formula, case, functional, thickness between the outermost atoms [Å], mean dopant–neighbour distance over the 3 closest atoms [Å], relative change in area per atom [%]
TiMoSe₄, "arsenic dopant on a selenium site (As_Se) (next to 1 Mo and 2 Ti) in a sheet, with 4.17% arsenic", DFT (r2SCAN), 3.487, 2.651, -0.712